formula & space group & method & volume of the unit cell [Å³] & number of atoms in the cell \\
\hline
Cl6Cs2Sb & Fm-3m & DFT-PBE & 1247 & 36 \\